Calculated properties

## In3Au6Ca2 [Cmmm, no. 65]
r²SCAN results
states at Fermi level with spin-orbit coupling: 0.38 per eV per atom

## Pd2PtZn2 [Cmmm]
r²SCAN results
states at Fermi level with spin-orbit coupling: 0.25 per eV per atom

## HfZrIr2 [Cmcm]
r²SCAN results
states at Fermi level with spin-orbit coupling: 0.33 per eV per atom
cohesive energy with spin-orbit coupling: 7.13 eV/atom

## Ba6Pt2N [P21/c]
r²SCAN results
states at Fermi level with spin-orbit coupling: 0.74 per eV per atom

## Ga3PtY3Ge2 [P-62m, no. 189]
r²SCAN results
states at Fermi level with spin-orbit coupling: 0.38 per eV per atom

## IrLaBa [P-3m1, no. 164]
r2SCAN+rVV10 results
states at Fermi level with spin-orbit coupling: 0.62 per eV per atom

## RhAgSn4 [I4/mcm]
r²SCAN results
states at Fermi level with spin-orbit coupling: 0.31 per eV per atom

## Zn3Au4Ag2 [C2/m, no. 12]
r²SCAN results
states at Fermi level with spin-orbit coupling: 0.23 per eV per atom

## Pd9Fe2Hf [P4/mmm, no. 123]
r²SCAN results
states at Fermi level with spin-orbit coupling: 0.40 per eV per atom

## Ga5PtIrLa [Imm2, no. 44]
r²SCAN results
states at Fermi level with spin-orbit coupling: 0.31 per eV per atom

## Pt14NiNb [P4/mmm, no. 123]
r²SCAN results
states at Fermi level with spin-orbit coupling: 1.08 per eV per atom
cohesive energy with spin-orbit coupling: 5.40 eV/atom

## CoTa2B2 [P4/mbm, no. 127]
r²SCAN results
states at Fermi level with spin-orbit coupling: 0.30 per eV per atom
cohesive energy with spin-orbit coupling: 7.11 eV/atom

## Tc2TaHf [Fm-3m, no. 225]
r²SCAN results
states at Fermi level with spin-orbit coupling: 0.76 per eV per atom

## SrPdPtGe2 [P4/nmm]
r²SCAN results
states at Fermi level with spin-orbit coupling: 0.43 per eV per atom

## In3Pt4Ba2Sb [P-4m2, no. 115]
r²SCAN results
states at Fermi level with spin-orbit coupling: 0.38 per eV per atom

## Pt3Pu2Si5 [Ibam, no. 72]
r²SCAN results
states at Fermi level with spin-orbit coupling: 0.45 per eV per atom

## CdHgOSe [Pca21, no. 29]
r²SCAN results
states at Fermi level with spin-orbit coupling: 0.00 per eV per atom

## BiPd2 [Cmcm, no. 63]
r²SCAN results
states at Fermi level with spin-orbit coupling: 0.51 per eV per atom

## Sc5Ni2Ir [I4/mcm]
r²SCAN results
states at Fermi level with spin-orbit coupling: 0.89 per eV per atom
cohesive energy with spin-orbit coupling: 5.01 eV/atom

## Sn3Mg5Sr [Cmcm, no. 63]
r²SCAN results
states at Fermi level with spin-orbit coupling: 0.09 per eV per atom

## FePt4ZnGa2 [P4/mmm]
r²SCAN results
states at Fermi level with spin-orbit coupling: 0.28 per eV per atom

## Pt9Sc2Y [P4/mmm, no. 123]
r²SCAN results
states at Fermi level with spin-orbit coupling: 0.74 per eV per atom
cohesive energy with spin-orbit coupling: 5.92 eV/atom

## LaNi2GaSb [P4/nmm]
r²SCAN results
states at Fermi level with spin-orbit coupling: 0.54 per eV per atom

## Au5Mg6As [Immm, no. 71]
r²SCAN results
states at Fermi level with spin-orbit coupling: 0.32 per eV per atom